Computed values

Task: estimate the r2SCAN with HSE06 band edges result for a La-on-Sr substitution in Be3O4Sr [P-62c, hexagonal] (under the most favorable growth conditions for the defect) (remark: further charges may be stable).
Answer: formation energy with Fermi level in mid gap -0.98 eV

Task: estimate the r2SCAN+rVV10 result for the ScB2(10-11) [P6/mmm]/LaNi2(111) [Fd-3m] interface.
Answer: shortest distance across 2.05 Å and contact potential 0.45 eV